HSE06 with spin–orbit coupling run on Cu2ZnTiS4 (I-42m), electrons finished: Seebeck coefficient at 300 K (doping 1e+18 per cm³) = -552 μV/K, Seebeck coefficient at 300 K (doping 1e+19 per cm³) = -355 μV/K, Seebeck coefficient at 300 K (doping 1e+20 per cm³) = -177 μV/K, Seebeck coefficient at 300 K (doping 1e+21 per cm³) = -56 μV/K
HSE06 with spin–orbit coupling run on Ba₂H₆Ru (Fm-3m), electrons as charge carriers finished: Seebeck coefficient at 300 K (doping 1e+18 per cm³) = -694 μV/K, Seebeck coefficient at 300 K (doping 1e+19 per cm³) = -496 μV/K, Seebeck coefficient at 300 K (doping 1e+20 per cm³) = -299 μV/K, Seebeck coefficient at 300 K (doping 1e+21 per cm³) = -109 μV/K
r²SCAN with spin–orbit coupling run on 1:2 ordered perovskite Ba₃CaO₉Ta₂, hole transport finished: Seebeck coefficient at 300 K (doping 1e+18 per cm³) = 752 μV/K, Seebeck coefficient at 300 K (doping 1e+19 per cm³) = 554 μV/K, Seebeck coefficient at 300 K (doping 1e+20 per cm³) = 357 μV/K, Seebeck coefficient at 300 K (doping 1e+21 per cm³) = 168 μV/K
r²SCAN with spin–orbit coupling run on ordered Mg₀.₅Zn₀.₅Te (Pmn2₁), electrons as charge carriers finished: Seebeck coefficient at 300 K (doping 1e+18 per cm³) = -263 μV/K, Seebeck coefficient at 300 K (doping 1e+19 per cm³) = -100 μV/K, Seebeck coefficient at 300 K (doping 1e+20 per cm³) = -53 μV/K
HSE06 with spin–orbit coupling run on defect chalcopyrite CdIn2Te4 (I-4), electrons finished: Seebeck coefficient at 300 K (doping 1e+18 per cm³) = -241 μV/K, Seebeck coefficient at 300 K (doping 1e+19 per cm³) = -89 μV/K, Seebeck coefficient at 300 K (doping 1e+20 per cm³) = -53 μV/K
r²SCAN with spin–orbit coupling run on double perovskite Ba₂InNbO₆, electrons as charge carriers finished: Seebeck coefficient at 300 K (doping 1e+18 per cm³) = -732 μV/K, Seebeck coefficient at 300 K (doping 1e+19 per cm³) = -534 μV/K, Seebeck coefficient at 300 K (doping 1e+20 per cm³) = -338 μV/K, Seebeck coefficient at 300 K (doping 1e+21 per cm³) = -156 μV/K
r²SCAN with spin–orbit coupling run on stannite Cu₂HgSnTe₄, hole transport (remark: The undoped crystal's own electrons and holes change the coefficient by 10 μV/K or more up to 10²⁰ per cm³ at 300 K, up to 10²⁰ at 600 K and up to 10²⁰ at 900 K, and the second set's often at heavier doping and lower temperature too. Those values, of which some even have their sign reversed, hang on the overlap, and on giving electrons and holes the same relaxation time. r2SCAN can close a real gap. HSE06 gives these bands a gap of 0.19 eV) finished: Seebeck coefficient at 300 K (doping 1e+18 per cm³) = -7 μV/K, Seebeck coefficient at 300 K (doping 1e+19 per cm³) = -3 μV/K, Seebeck coefficient at 300 K (doping 1e+20 per cm³) = 24 μV/K, Seebeck coefficient at 300 K (doping 1e+21 per cm³) = 35 μV/K
r²SCAN with spin–orbit coupling run on ZnH₂C₄O₄ (C2/c), electrons as charge carriers finished: Seebeck coefficient at 300 K (doping 1e+18 per cm³) = -715 μV/K, Seebeck coefficient at 300 K (doping 1e+19 per cm³) = -517 μV/K, Seebeck coefficient at 300 K (doping 1e+20 per cm³) = -318 μV/K, Seebeck coefficient at 300 K (doping 1e+21 per cm³) = -123 μV/K
r²SCAN with spin–orbit coupling run on Se₆TiZr₂ (C2/m), hole transport (remark: The undoped crystal's own electrons and holes change the coefficient by 10 μV/K or more up to 10¹⁹ per cm³ at 300 K, up to 10²⁰ at 600 K and up to 10²⁰ at 900 K, and the second set's often at heavier doping and lower temperature too. Those values hang on the gap, and on giving electrons and holes the same relaxation time. r2SCAN usually makes a gap too narrow. HSE06 gives these bands a gap of 0.47 eV) finished: Seebeck coefficient at 300 K (doping 1e+18 per cm³) = 125 μV/K, Seebeck coefficient at 300 K (doping 1e+19 per cm³) = 206 μV/K, Seebeck coefficient at 300 K (doping 1e+20 per cm³) = 102 μV/K, Seebeck coefficient at 300 K (doping 1e+21 per cm³) = 30 μV/K
HSE06 with spin–orbit coupling run on As₅Ba₈F (I-4), hole transport finished: Seebeck coefficient at 300 K (doping 1e+18 per cm³) = 496 μV/K, Seebeck coefficient at 300 K (doping 1e+19 per cm³) = 301 μV/K, Seebeck coefficient at 300 K (doping 1e+20 per cm³) = 133 μV/K, Seebeck coefficient at 300 K (doping 1e+21 per cm³) = 39 μV/K
r²SCAN with spin–orbit coupling run on AuNbO₈P₂ (C2/m), hole transport (remark: The undoped crystal's own electrons and holes change the coefficient by 10 μV/K or more up to 10¹⁹ per cm³ at 900 K, and the second set's often at heavier doping and lower temperature too. Those values hang on the gap, and on giving electrons and holes the same relaxation time. r2SCAN usually makes a gap too narrow. HSE06 gives these bands a gap of 2.25 eV; The holes are so heavy that they may hop rather than move in bands, which the calculation assumes) finished: Seebeck coefficient at 300 K (doping 1e+18 per cm³) = 752 μV/K, Seebeck coefficient at 300 K (doping 1e+19 per cm³) = 554 μV/K, Seebeck coefficient at 300 K (doping 1e+20 per cm³) = 356 μV/K, Seebeck coefficient at 300 K (doping 1e+21 per cm³) = 156 μV/K
r²SCAN with spin–orbit coupling run on Ag₂BaSSe₃Ti (P1), electrons as charge carriers (remark: The undoped crystal's own electrons and holes change the coefficient by 10 μV/K or more up to 10¹⁸ per cm³ at 600 K and up to 10¹⁹ at 900 K, and the second set's often at heavier doping and lower temperature too. Those values, of which some even have their sign reversed, hang on the gap, and on giving electrons and holes the same relaxation time. r2SCAN usually makes a gap too narrow. HSE06 gives these bands a gap of 1.33 eV) finished: Seebeck coefficient at 300 K (doping 1e+18 per cm³) = -583 μV/K, Seebeck coefficient at 300 K (doping 1e+19 per cm³) = -386 μV/K, Seebeck coefficient at 300 K (doping 1e+20 per cm³) = -196 μV/K, Seebeck coefficient at 300 K (doping 1e+21 per cm³) = -73 μV/K
HSE06 with spin–orbit coupling run on Al₂Ge₂Sr₃ (Immm), hole transport finished: Seebeck coefficient at 300 K (doping 1e+18 per cm³) = -1 μV/K, Seebeck coefficient at 300 K (doping 1e+19 per cm³) = -1 μV/K, Seebeck coefficient at 300 K (doping 1e+20 per cm³) = -2 μV/K
r²SCAN with spin–orbit coupling run on alpha-Hg₂MoO₄, electrons as charge carriers finished: Seebeck coefficient at 300 K (doping 1e+18 per cm³) = -588 μV/K, Seebeck coefficient at 300 K (doping 1e+19 per cm³) = -390 μV/K, Seebeck coefficient at 300 K (doping 1e+20 per cm³) = -195 μV/K, Seebeck coefficient at 300 K (doping 1e+21 per cm³) = -64 μV/K
HSE06 with spin–orbit coupling run on Cl₄Cs₂O₂U (C2/m), electrons as charge carriers (remark: The electrons are so heavy that they may hop rather than move in bands, which the calculation assumes) finished: Seebeck coefficient at 300 K (doping 1e+18 per cm³) = -766 μV/K, Seebeck coefficient at 300 K (doping 1e+19 per cm³) = -568 μV/K, Seebeck coefficient at 300 K (doping 1e+20 per cm³) = -368 μV/K, Seebeck coefficient at 300 K (doping 1e+21 per cm³) = -161 μV/K
r²SCAN with spin–orbit coupling run on Cu₂S₃SeSnZn (P1), hole transport (remark: The undoped crystal's own electrons and holes change the coefficient by 10 μV/K or more up to 10¹⁹ per cm³ at 600 K and up to 10¹⁹ at 900 K, and the second set's often at heavier doping and lower temperature too. Those values, of which some even have their sign reversed, hang on the gap, and on giving electrons and holes the same relaxation time. r2SCAN usually makes a gap too narrow. HSE06 gives these bands a gap of 1.16 eV) finished: Seebeck coefficient at 300 K (doping 1e+18 per cm³) = 525 μV/K, Seebeck coefficient at 300 K (doping 1e+19 per cm³) = 334 μV/K, Seebeck coefficient at 300 K (doping 1e+20 per cm³) = 180 μV/K, Seebeck coefficient at 300 K (doping 1e+21 per cm³) = 72 μV/K
HSE06 with spin–orbit coupling run on rock-salt OSr, electrons as charge carriers finished: Seebeck coefficient at 300 K (doping 1e+18 per cm³) = -515 μV/K, Seebeck coefficient at 300 K (doping 1e+19 per cm³) = -318 μV/K, Seebeck coefficient at 300 K (doping 1e+20 per cm³) = -139 μV/K, Seebeck coefficient at 300 K (doping 1e+21 per cm³) = -36 μV/K